| Compound | Space group | Method | Vibrational free energy (50 K) [meV/atom] | Vibrational free energy (100 K) [meV/atom] | Vibrational free energy (200 K) [meV/atom] | Vibrational free energy (298 K) [meV/atom] | Vibrational free energy (600 K) [meV/atom] | Vibrational free energy (1000 K) [meV/atom] |
|---|---|---|---|---|---|---|---|---|
| Cs₂Mo₃O₉(SeO₃) | P6₃ | r2SCAN | 66 | 63 | 50 | 29 | -70 | -257 |
| CsAuF4 | Immm | r2SCAN | 41 | 35 | 12 | -19 | -157 | -398 |